Computed values

compound; symmetry; theory; result
Sn2Pd3Sc2; No. 160; DFT-r2SCAN; "average Bader charge of Sc 1.63 e; average Bader charge of Pd -1.05 e; average Bader charge of Sn -0.04 e"
PuTh3Ba4N8; No. 166; DFT-r2SCAN; "average Bader charge of Ba 1.33 e; average Bader charge of Th 2.35 e; average Bader charge of Pu 2.04 e; average Bader charge of N -1.80 e"
RuNi3Y2P4; No. 115; DFT-r2SCAN; "average Bader charge of Y 1.76 e; average Bader charge of Ni -0.12 e; average Bader charge of Ru -0.34 e; average Bader charge of P -0.70 e"
GaPtCa2O6; No. 14; DFT-r2SCAN; "average Bader charge of Ca 1.60 e; average Bader charge of Pt 1.76 e; average Bader charge of Ga 2.02 e; average Bader charge of O -1.16 e"
TiMg6O8; No. 225; DFT-r2SCAN; "average Bader charge of Mg 1.75 e; average Bader charge of Ti 2.30 e; average Bader charge of O -1.60 e"
V2Ba2RbF11; No. 139; r²SCAN+U; "average Bader charge of Rb 0.94 e; average Bader charge of Ba 1.74 e; average Bader charge of V 2.10 e; average Bader charge of F -0.78 e"
CuNi5; No. 38; DFT-r2SCAN; "average Bader charge of Ni -0.01 e; average Bader charge of Cu 0.03 e"
Ac2PbSrO6; No. 146; DFT-r2SCAN; "average Bader charge of Sr 1.57 e; average Bader charge of Pb 2.07 e; average Bader charge of Ac 2.26 e; average Bader charge of O -1.36 e"
La8PtAg2; C2/m; DFT-r2SCAN; "average Bader charge of La 0.74 e; average Bader charge of Pt -2.36 e; average Bader charge of Ag -1.77 e"
In3Ti2Zr3; No. 193; DFT-r2SCAN; "average Bader charge of Zr 0.99 e; average Bader charge of Ti 0.97 e; average Bader charge of In -1.64 e"
Ni2La2Ge; No. 15; DFT-r2SCAN; "average Bader charge of La 1.24 e; average Bader charge of Ni -0.72 e; average Bader charge of Ge -1.03 e"
Sn2TeS3; No. 12; r²SCAN+rVV10; "average Bader charge of Sn 1.48 e; average Bader charge of Te -0.35 e; average Bader charge of S -0.87 e"